Simulation summary

Crystal & Space group & Theory & Unit cell volume (Z = 4) [Å³] \\
\hline
NaRhGeO$_4$ & Imma, No. 74 & r2SCAN & 315.3 \\